First-principles data

| crystal | symmetry | method | result |
|---|---|---|---|
| tetragonal RhNdSi | P4/nmm | r2SCAN meta-GGA | unit cell volume (6 atoms) 121.1 Å³ |
| K2Ca(CO3)2 | R-3m | RPBE | unit cell volume (hexagonal axes, Z = 3) 515.1 Å³; volume per atom 15.61 Å³ |
| monoclinic Sn3SSeTe | C2 | r2SCAN meta-GGA | unit cell volume (12 atoms) 343.7 Å³ |
| orthorhombic Co2LuLaSi2 | Imma | HSE06 hybrid DFT | unit cell volume 444.4 Å³; number of atoms in the cell 24; volume per atom 18.52 Å³ |